tetragonal At4 Cd1 Hg1 (space group P-4m2) was studied in r2SCAN+rVV10, where its m$_e$* equals 0.15 m0.
Within DFT-HSE06, an isolated sheet of In2 S1 Si2 Te5 (remark: doubtful) is found to have an ionization potential (IP) of 5.78 eV.
Within r2SCAN+rVV10 with HSE06 band edges, N on Se's site in As2SeS2 (space group P21/c) is found to have a number of unpaired electrons (q = +1) of 0.00, a number of unpaired electrons (q = 0) of 1 and a number of unpaired electrons (q = -1) of 0.00.
cubic Cu3 Po4 Ta1 (space group P-43m) (temperature: 900, bands: hse06, carriers: electrons, doping: 19) was studied in AMSET without the carriers' screening of phonons (r2SCAN's bands fitted to HSE06's, with spin-orbit coupling), where its n-type Seebeck coefficient S (10¹⁹ cm⁻³, 900 K, AMSET) equals -542 μV K⁻¹, its n-type PF_max at 900 K calculated with AMSET equals 42.9 μW/(cm K²), its maximum n-type power factor along the best axis at 900 K (AMSET) equals 42.9 μW/(cm K²), its thermoelectric power factor (PF) anisotropy ratio, best/worst axis, with electron doping optimised for the best axis (AMSET, T = 900 K) equals 1.0 and its peak n-type ZT at 900 K with an assumed lattice thermal conductivity equals 2.23.
orthorhombic P4 U3 Y1 (space group Cmmm) was studied in DFT-r2SCAN, where its total DOS at the Fermi energy calculated with SOC equals 0.79 per eV per atom.
Within r2SCAN+rVV10 with HSE06 band edges, a Se$_\text{i}$ center in trigonal Cd2 S1 Se1 (space group P3m1) is found to have a zero-phonon transition energy for electron capture by the q = +1 defect of 1.27 eV, a reorganization energy for electron capture by the q = +1 defect of 0.40 eV, a ⟨ħω⟩ (e⁻ capture, initial q = +1) of 24 meV, a configuration-coordinate crossing-point barrier for electron capture by the +1 charge state of 0.48 eV, a photoluminescence peak energy for radiative recombination of a conduction-band electron with the defect in charge state +1 of 0.87 eV and a PL band width W(300 K) for electron capture by the +1 state of 0.35 eV.
tetragonal Pd1 Sc4 Zn1 (space group P4/mmm) was studied in DFT-r2SCAN, where its net magnetic moment μ equals 0.00 μ_B/atom.
Within DFT-HSE06, a Vac$_\text{B}$ center in orthorhombic B4 Ca1 S7 (space group Pmn2$_1$) (4b (0.25, 0.17, 0.39)) is found to have a (3+/2+) thermodynamic transition level above the valence band edge of 0.33 eV, a (3+/2+) thermodynamic transition level below the conduction band edge of 3.44 eV, a (2+/+) thermodynamic transition level above the valence band edge of 0.55 eV, a (2+/+) thermodynamic transition level below the conduction band edge of 3.23 eV, a (+/-) thermodynamic transition level above the valence band edge of 1.02 eV and a (+/-) thermodynamic transition level below the conduction band edge of 2.75 eV.
orthorhombic As1 Si3 V12 (space group Pmmm) was studied in DFT-r2SCAN, where its plasma frequency equals 2.88 eV, its rms band velocity at the Fermi level equals 1.87 ×10⁵ m/s, its ρλ equals 12.3 ×10⁻¹⁶ Ω m², its smallest principal plasma frequency equals 2.84 eV, its ω$_p$,max equals 2.91 eV and its product of bulk resistivity and mean free path (ρ$_{0λ}$) along the optimal axis equals 11.9 ×10⁻¹⁶ Ω m².
tetragonal Fe2 Ir1 Ni9 (space group P4/mmm) was studied in r2SCAN + SOC, where its magnetic anisotropy constant K equals -3.96 MJ/m³, its MAE equals -0.30 meV per magnetic atom and its spin contribution to the magnetization equals 1.22 T.
Within Boltzmann equation in r2SCAN, tetragonal Ga1 Ge1 In1 N4 Zn1 (space group I-4) (temperature: 300) is found to have a r2SCAN direction-averaged lattice thermal conductivity κ$_L$ at room temperature of 56.6 W m⁻¹ K⁻¹, a minimum principal component of κ$_{ph}$(300 K) from the BTE at the r²SCAN level of 50.79 W m⁻¹ K⁻¹, a max-to-min anisotropy ratio of the phonon thermal conductivity at room temperature from r²SCAN BTE calculations of 1.17, an average relative linewidth ⟨Γ/ω⟩ at room temperature from the r2SCAN phonon Boltzmann equation of 0.37 % and a wave-like tunneling fraction of the lattice thermal conductivity at room temperature from the Boltzmann transport equation with r2SCAN of 0.20 %.
rhombohedral B2 Ga2 In1 Sb5 (space group R3m) was studied in DFT-r2SCAN, where its ΔH$_f$ equals 0.21 eV atom⁻¹.